compound & space group & method & result \\
\hline
orthorhombic B₄GeIn & Pmmm, #47 & MACE-MPA-0 (machine-learned potential) & unit cell volume (6 atoms) 66.78 Å³ \\
cubic BaMgO₆SrW & F4̄3m, #216 & r²SCAN+U & volume of the unit cell (40 atoms) 516.0 Å³ \\
InNa3O2 & Pmmm & DFT (LDA) & unit cell volume (6 atoms) 96.77 Å³ \\
rhombohedral Li₂NbO₆Ta & R3̄, #148 & MACE-MPA-0 (machine-learned potential) & cell volume (hexagonal axes) 330.8 Å³; number of formula units Z 3 \\
monoclinic AlFeNa₂O₄ & P2/m, #10 & MACE-MPA-0 (machine-learned potential) & cell volume (Z = 1) 83.81 Å³ \\
Ru2Ag3As5 & Cmc21 & r²SCAN+rVV10 & unit cell volume (Z = 16) 2758 Å³ \\
stannite-type Cu₂MnS₄Sn & - & DFT-PBE & cell volume (16 atoms) 331.5 Å³ \\
hexagonal AlCNbTi & P6̄m2, #187 & PET-OMAD-S (machine-learned potential) & volume of the conventional unit cell (16 atoms) 222.7 Å³ \\
cubic CoMgMnNi & F4̄3m, #216 & DFT-r2SCAN & conventional cell volume 201.8 Å³; number of formula units Z 4 \\
cubic Rh₂Sm & Fd3̄m, #227 & rVV10 & unit cell volume (Z = 8) 452.2 Å³ \\
rhombohedral AlO₆Ti₂V & R3, #146 & DFT-r2SCAN & unit-cell volume (hexagonal axes, 30 atoms) 296.7 Å³ \\
Cu2W4O13 & C2/m & DFT-HSE06 & cell volume V 519.5 Å³; number of formula units Z 2; volume per atom 13.67 Å³ \\